Computed values

crystal & space group & functional & result \\
\hline
Mg3Nb2O8 & C2/m & r2SCAN meta-GGA & root-mean-square displacement of Mg along one axis at 298 K 0.075 Å; root-mean-square displacement of Nb along one axis at 298 K 0.065 Å; root-mean-square displacement of O along one axis at 298 K 0.081 Å \\
CaCr2O4 (calcium chromite) & No. 59 & r2SCAN+U & root-mean-square displacement of Ca along one axis at 298 K 0.076 Å; root-mean-square displacement of Cr along one axis at 298 K 0.057 Å; root-mean-square displacement of O along one axis at 298 K 0.068 Å \\
Pb2UTeO8 & P21/c & r2SCAN meta-GGA & root-mean-square displacement of Pb along one axis at 298 K 0.099 Å; root-mean-square displacement of U along one axis at 298 K 0.065 Å; root-mean-square displacement of Te along one axis at 298 K 0.066 Å; root-mean-square displacement of O along one axis at 298 K 0.098 Å \\
BaCa2Y6O12 & No. 174 & r2SCAN meta-GGA & root-mean-square displacement of Ba along one axis at 298 K 0.097 Å; root-mean-square displacement of Ca along one axis at 298 K 0.089 Å; root-mean-square displacement of Y along one axis at 298 K 0.066 Å; root-mean-square displacement of O along one axis at 298 K 0.085 Å \\